Computed values

Crystal	Space group	Functional	Result
cubic Yb3SbN	No. 221	r²SCAN+rVV10	unit-cell volume 106.2 Å³; number of atoms in the cell 5; volume per atom 21.25 Å³
ottemannite tin sesquisulfide	-	vdW-DF2	unit-cell volume (Z = 4) 545.8 Å³; volume per atom 27.29 Å³
monoclinic SnGe4C	No. 8	DFT-r2SCAN	unit-cell volume (12 atoms) 244.4 Å³
In2SeS	P-6m2	SevenNet-0+D3(BJ) (machine-learned potential)	unit-cell volume 224.3 Å³; number of formula units Z 2; volume per atom 28.04 Å³
hcp hafnium	-	DFT-r2SCAN	unit-cell volume 44.66 Å³; number of atoms in the cell 2
tetragonal TaPd2Ni	No. 139	SCAN+rVV10	unit-cell volume (Z = 2) 111.4 Å³; volume per atom 13.92 Å³
zinc-blende InSb	F-43m	r²SCAN+rVV10	unit-cell volume (8 atoms) 278.0 Å³; volume per atom 34.75 Å³
Zn2SnO4	Pbam	DFT-PBEsol	unit-cell volume (Z = 2) 162.5 Å³
monoclinic Ti2V3Si4	No. 14	DFT-PBEsol	unit-cell volume 243.1 Å³; number of atoms in the cell 18
BaSmAl4	F-43m	DFT-r2SCAN	unit-cell volume 550.8 Å³; number of formula units Z 4
Ti2MoAlC2	P63mc	DFT-PBEsol	unit-cell volume (12 atoms) 145.6 Å³
tellurohauchecornite (BiNi9TeS8)	-	DFT-r2SCAN	unit-cell volume (Z = 1) 286.5 Å³
tetragonal RbCO	No. 139	DFT-r2SCAN	unit-cell volume 221.8 Å³; number of formula units Z 4; volume per atom 18.48 Å³
hexagonal Ti2S	No. 194	optB86b-vdW	unit-cell volume 95.03 Å³; number of formula units Z 2
trigonal ordered AlP0.5As0.25Sb0.25	No. 156	MACE-MPA-0 (machine-learned potential)	unit-cell volume 187.0 Å³; number of atoms in the cell 8
orthorhombic ZnFeF4	No. 65	r²SCAN+U	unit-cell volume (12 atoms) 142.6 Å³
tetragonal Ba2RuO3(BO3)	No. 113	DFT-r2SCAN	unit-cell volume (20 atoms) 262.6 Å³; volume per atom 13.13 Å³
tetragonal MgHg3Te4	No. 115	PBEsol+D3(BJ)	unit-cell volume 263.7 Å³; number of formula units Z 1
trigonal K2SnSTe2	No. 156	DFT-PBEsol	unit-cell volume 189.7 Å³; number of atoms in the cell 6
rhombohedral B2NP	No. 160	DFT-PBE	unit-cell volume (hexagonal axes) 106.4 Å³; number of formula units Z 3
orthorhombic Ba2La2Mn4O11	No. 65	r²SCAN+U	unit-cell volume 492.1 Å³; number of formula units Z 2
monoclinic ZrU3S4Se4	No. 6	DFT-PBEsol	unit-cell volume (12 atoms) 239.9 Å³
KVF2Cl2	P4/mmm	PET-OMat-S (machine-learned potential)	unit-cell volume (6 atoms) 129.6 Å³
tetragonal IrAgCuAl9	No. 99	DFT-PBE	unit-cell volume 186.8 Å³; number of atoms in the cell 12